First-principles data

| compound | space group | theory | mean linear thermal expansion coefficient at 300 K [10⁻⁶/K] | mean Grüneisen parameter at 300 K | heat capacity at constant pressure at 300 K [J/(mol K)] | entropy at 298.15 K [J/(mol K)] |
|---|---|---|---|---|---|---|
| CsRbI2 | P4/mmm | DFT-LDA | 29.77 | 1.459 | 102.92 | 236.88 |